DFT results

With r²SCAN+rVV10, we obtain for Rb2NaAlP2 (Ibam) a heat of formation of -0.69 eV atom⁻¹.

With r²SCAN+U, we obtain for Ag₃CrI₂F₆ (C2/m) a maximum sphere-projected spin moment of 2.15 Bohr magnetons.

Calculations on a (110)-oriented surface of Ni₃Mo₂O₈(TeO₃) (C2/m) (O termination above Ni, O (out of MoO₂), MoO (out of MoO₂), O and O) with r²SCAN+U yield a local magnetic moment of the topmost Ni atoms of 1.63 Bohr magnetons.

With DFT-r2SCAN, we obtain for BaMg₃TiN₄ (Cm) a conduction-band effective mass along b of 1.1 m₀, an electron effective mass in a direction tilted 8 degrees from the c axis of 1.5 m₀ and an electron effective mass at 8° from the normal to the bc plane of 2.7 m₀.

With r²SCAN+U, we obtain for Sr₃CoO₅ (I4/mcm) a modulus of rigidity of 49.7 GPa, an elastic modulus (E) of 126 GPa, a Poisson's ratio ν of 0.26, a volumetric mass density of 5.06 g/cm^3, an inverse volume compressibility of 86.9 GPa and an elastic anisotropy index Aᵁ of 0.20.

With DFT-r2SCAN, we obtain for RbAg(NO3)2 (P21/c) a root-mean-square displacement of rubidium atoms along a at 298 K of 0.153 Å, a root-mean-square displacement of rubidium atoms along b at 298 K of 0.154 Å, a 298 K rms displacement ⟨u_c²⟩^(1/2) of rubidium atoms of 0.166 Å, a root-mean-square displacement of silver atoms along a at 298 K of 0.179 Å, a root-mean-square displacement of silver atoms along b at 298 K of 0.158 Å and a 298 K rms displacement ⟨u_c²⟩^(1/2) of silver atoms of 0.188 Å.

Calculations on HfGa₂Al₆ (C2/m) with DFT-r2SCAN yield a real part of the relative permittivity at 633 nm of -16 and an imaginary part of the dielectric function at 633 nm of 50.

Calculations on Sr₃Au₄Sb₂ (C2/m) with r²SCAN+rVV10 yield a main component V_zz of the EFG tensor at Sb of -21.4 ×10²¹ V/m², a η of the EFG at Sb of 0.35, a magnitude of the Sb quadrupole coupling constant of 281 MHz and a highest ν_NQR(Sb) of 82.3 MHz.

Calculations on L-Mg₂NF with DFT-HSE06 yield a calculated band-gap energy of 3.67 eV.

Calculations on Hg₂Br₃F (C2/m) with r²SCAN+rVV10 yield a second-order elastic constant C46 of -2.7 GPa.

Calculations on SrCaZnP2 (Cmc21) with DFT-r2SCAN yield a main component V_zz of the EFG tensor at Sr of 3.71 ×10²¹ V/m², a η of the EFG at Sr of 0.84, a magnitude of the Sr quadrupole coupling constant of 27.4 MHz, a highest ν_NQR(Sr) of 4.29 MHz, a main component V_zz of the EFG tensor at Ca of 2.90 ×10²¹ V/m² and a η of the EFG at Ca of 0.00.

With r²SCAN+rVV10, we obtain for CsBa2I5 (Immm) a magnitude of the Ba quadrupole coupling constant of 25.7 MHz and a highest ν_NQR(Ba) of 14.0 MHz.